Simulation summary

r2SCAN+rVV10 predicts that the (103) face of tetragonal Au₂BaS₂ (I4₁/amd, No. 141) (outermost layer half a plane of Au, subsurface S) has an outward relaxation of surface Au atoms relative to the slab center of -1.11 Å.
r2SCAN meta-GGA predicts that Eu(OH)Cl (P63mc) has an atomic volume of 18.0 Å^3/atom.
r2SCAN meta-GGA gives orthorhombic ordered Mg₀.₂₅Zn₀.₅Hg₀.₂₅Se (Ama2, No. 40) an orientationally averaged effective hole mass (harmonic average) of 0.276 m_e and an energy relative to the I-4 ordering of 3.545 meV per atom.
DSH gives monoclinic I₄MgV (P2/m, No. 10) a largest local spin magnetic moment μ_spin of 2.730 μB.
r2SCAN meta-GGA gives orthorhombic ordered Ba₀.₂Ca₀.₈ (Immm, No. 71) a worst-axis ρ0λ of 60.1 ×10⁻¹⁶ Ω m² and a transport spin polarization of 31 %.
HSE06+D3 gives trigonal Br₆Li₂Pt (P-31m, No. 162) a calculated Eg (direct) of 2.985 eV.
r2SCAN meta-GGA predicts that tetragonal In₂O₆Pu (P4₂/mnm, No. 136) has a μ_Pu of 2.14 μB.
r2SCAN meta-GGA predicts that orthorhombic La₂ScSe₅Zn (Cmc2₁, No. 36) has an average Bader volume per La atom of 22.2 Å³, an average Bader volume per Zn atom of 13.5 Å³, an average Bader volume per Sc atom of 11.2 Å³ and an average Bader volume per Se atom of 30.3 Å³.
r2SCAN meta-GGA gives monoclinic Ba₂In₂Sn (C2/m, No. 12) a Fermi-level density of states of 0.39 per eV per atom.
r2SCAN meta-GGA predicts that Lu2C (R-3m) (remark: the magnetic order is undecided) has a net magnetization of 0.06 μB/atom.
r2SCAN meta-GGA gives monoclinic GeY₂Zn (P2₁/m, No. 11) a d ln M/d ln V of -0.96 and an inverse volume compressibility of 74.0 GPa.
r2SCAN meta-GGA gives monoclinic ordered Ba₀.₅Sr₀.₅CeO₃ (P2₁/m, No. 11) a number of 2p electrons per oxygen atom in filled states of 4.9 and an occupied O 2p band center relative to the valence band maximum of -1.31 eV.
DFT-LDA predicts that Ru7B3 (P63mc) has a bulk modulus of 342 GPa.
r2SCAN+rVV10 predicts that cubic AuBiCaEu (F-43m, No. 216) has a volume magnetization μ0M of 0.74 T and a spin polarisation P(EF) of 99 %.
r2SCAN meta-GGA predicts that FeRh2Ir8 (C2/m) has an E_f of -0.04 eV/atom.
r2SCAN meta-GGA gives monoclinic Ni₅O₆ (C2/m, No. 12) an atomic volume of 9.5 Å^3/atom.
r2SCAN meta-GGA gives trigonal O₁₄Rb₃V₅ (P31m, No. 157) a specific heat capacity at constant volume cV (T = 298 K) of 0.561 J g⁻¹ K⁻¹.
HSE12 predicts that monoclinic C₂NaS₂ (C2/m, No. 12) has a calculated Eg (direct) of 2.191 eV.
r2SCAN meta-GGA predicts that hexagonal In₃SZr₅ (P6₃/mcm, No. 193) has an interband part of Im ε(ω) at a photon energy of 3 eV of 11 and an interband part of Im ε(ω) at a photon energy of 5 eV of 10.
r2SCAN+U+rVV10 and HSE06 gives monoclinic H₂O₅V₂ (C2/m, No. 12) a band center of the strongest IR absorption of 2922 cm-1, a highest infrared intensity among the vibrational modes of 10419 km/mol, a total infrared absorption intensity of 23385 km/mol and a highest polar LO phonon frequency of 3189 cm-1.
r2SCAN meta-GGA predicts that tetragonal BeLi₂S₄Sn (I-4, No. 82) has an orientationally averaged effective hole mass (harmonic average) of 0.672 m_e.
DFT-LDA gives tetragonal CLa₂NiZn (P4/mmm, No. 123) an electronic density of states near the Fermi level (within about 0.2 eV) of 0.815 states/eV per atom.
DFT-LDA gives tetragonal Fe₂InTi (P4/mmm, No. 123) an electronic density of states near the Fermi level (within about 0.2 eV) of 1.085 states/eV per atom, a mean carrier speed at the Fermi energy of 1.709 10⁵ m/s, a near-EF spin polarization of -68.66 % and a largest local spin magnetic moment μ_spin of 0.600 μB.
DFT-LDA predicts that monoclinic FOP (P2₁, No. 4) (+3.6% uniaxial strain along [001]) (remark: doubtful: the cell may not be fully relaxed) has an orientationally averaged effective hole mass (harmonic average) of 1.261 m_e.